r²SCAN run on Nb4Mn3Fe [Im-3m, #229] finished: unit cell volume = 228.2 Å³, number of atoms in the cell = 16, volume per atom = 14.26 Å³